Calculated properties

Crystal & Space group & Method & Remark & Static εr \\
\hline
O4SiSn & P2_12_12, orthorhombic & PBEsol & - & 15.0 \\
AlGaN3Sc & I4mm, tetragonal & PBEsol & doubtful & 63.6 \\